Simulation summary

* Mg4Sn3GeAs8 (No. 1): HSE06 volume of the conventional unit cell (16 atoms) 429.6 Å³, volume per atom 26.85 Å³